Calculated properties

When RuO3 [Pm-3m] is calculated with r²SCAN+rVV10, the net magnetic moment is 0.00 μB/formula unit.

When SiAsS [P-1, No. 2] is calculated with r²SCAN+rVV10, the net magnetic moment is 0.00 μB/formula unit.

When Bi2CrO6 [P42/mnm] is calculated with r2SCAN, the net magnetic moment is 0.00 μB/formula unit.

When copper iron disulfide [I-42d, No. 122] is calculated with r2SCAN, the net magnetic moment is 0.00 μB/formula unit.

We ran r²SCAN+rVV10 on NaTlCl2 [R-3m, No. 166] and found that its net magnetic moment is 0.00 μB/formula unit.

We ran rev-vdW-DF2 on Hg3ICl [I4mm, No. 107] and found that its net magnetic moment is 0.00 μB/formula unit.

When CaScTaN3 [P3m1, No. 156] is calculated with r²SCAN+rVV10, the net magnetic moment is 0.00 μB/formula unit.

When Sc2Ru3Co [R-3m, No. 166] is calculated with BEEF-vdW, the net magnetic moment is 0.67 μB/formula unit.

We ran PBE on Hf2Fe2SbTe [P-4m2, No. 115] and found that its net magnetic moment is 0.94 μB/formula unit.

When PrOF [P4/nmm, No. 129] is calculated with r2SCAN (remark: another spin order may be lower), the net magnetic moment is 2.00 μB/formula unit.

When ScTiCoZn [P4mm] is calculated with r2SCAN (remark: another spin order may be lower), the net magnetic moment is 0.56 μB/formula unit.

We ran r2SCAN on Fe5Ge [C2/m, No. 12] and found that its net magnetic moment is 12.74 μB/formula unit.